Q: What does PBE give for UAu2Si2 (I4/mmm)?
A: The magnetic moment is 0.00 μB per formula unit.

Q: What does PBEsol+SOC give for Ti3Mn2Fe (P4/mmm)?
A: The magnetic moment is 1.12 μB per formula unit.

Task: estimate the r²SCAN+U result for Li2NiMnTi2O8 (C2/m).
Answer: magnetic moment 0.00 μB per formula unit

Task: estimate the r2SCAN result for Sc8Pd2Pt (C2/m).
Answer: magnetic moment 0.79 μB per formula unit

Q: What does PBEsol+U give for NaFeAsO4 (Pnma) (remark: not the ground state)?
A: The magnetic moment is 4.00 μB per formula unit.

Task: estimate the r2SCAN result for TiNbIr3 (I4mm).
Answer: magnetic moment 0.00 μB per formula unit

Task: estimate the r²SCAN+D3 result for inverse spinel MgFe2O4 (Imma) (remark: D3 may have made this false).
Answer: magnetic moment 0.00 μB per formula unit

Q: What does WC+SOC give for YbMnIn5 (P4/mmm) (remark: another spin order may be lower)?
A: The magnetic moment is 3.04 μB per formula unit.

Task: estimate the LDA result for Fe10CoPd (C2/m) (remark: another spin order may be lower).
Answer: magnetic moment 27.75 μB per formula unit

Q: What does r²SCAN+rVV10 give for KIn5S8 (Cm)?
A: The magnetic moment is 0.00 μB per formula unit.

Q: What does r2SCAN give for tetragonal TbO(OH) (remark: 4f moments left out)?
A: The magnetic moment is 0.00 μB per formula unit.

Task: estimate the PBEsol result for L10 PdFe (P4/mmm).
Answer: magnetic moment 3.25 μB per formula unit

Q: What does r²SCAN+rVV10 give for CaTaVO6 (Cm)?
A: The magnetic moment is 0.00 μB per formula unit.

Q: What does r²SCAN+rVV10 give for NaCl·H2O (Pmma)?
A: The magnetic moment is 0.00 μB per formula unit.

Q: What does TASK give for MnCo2Al2Ga2 (Fmm2) (remark: another spin order may be lower)?
A: The magnetic moment is 3.27 μB per formula unit.

Q: What does r2SCAN give for Li3Ru2ZnP3 (P4/nmm)?
A: The magnetic moment is 0.00 μB per formula unit.